DFT results

TM gives orthorhombic copper zinc silicon sulfide (remark: doubtful: it includes the strain energy of another functional's geometry) a formation energy of -0.53 eV atom⁻¹.

r²SCAN+rVV10 predicts that sodium hexachlorostannate(IV) (#14) has a formation energy of -1.66 eV atom⁻¹.

DFT-r2SCAN predicts that Sc2Zr3Sn4 (P21/c) has a formation energy of -0.65 eV atom⁻¹.

PET-OMat-S (machine-learned potential) predicts that Co<sub>2</sub>NiCu intermetallic (#11) has a formation energy of 0.08 eV atom⁻¹.

r²SCAN+U predicts that Ba3Ti2TaO9 (P-3m1) has a formation energy of -3.40 eV atom⁻¹.

DFT-r2SCAN gives BaAl<sub>2</sub>O<sub>3</sub>(TeO<sub>3</sub>) (#2) a formation energy of -2.60 eV atom⁻¹.

r²SCAN+rVV10 gives Sr<sub>6</sub>IrPd intermetallic (#12) a formation energy of -0.23 eV atom⁻¹.

DFT-PBEsol gives GeSiO<sub>4</sub> (#20) a formation energy of -2.24 eV atom⁻¹.